Computed values

Q: What does PBEsol give for LiCu2BiS4 (space group I-42m)?
A: The unit cell volume is 325.8 Å³ and the number of atoms in the cell is 16.

Task: estimate the r²SCAN+U+rVV10 result for Cs2CrCl4 (space group I4/mmm).
Answer: unit cell volume (14 atoms) 430.6 Å³ and volume per atom 30.76 Å³

Q: What does r²SCAN give for BaNi2AsP (space group I4mm)?
A: The unit cell volume is 191.9 Å³, the number of formula units Z is 2 and the volume per atom is 19.19 Å³.

Task: estimate the PET-OMat-S (machine-learned potential) result for La4GaPS2 (space group P2/m).
Answer: unit cell volume (8 atoms) 219.4 Å³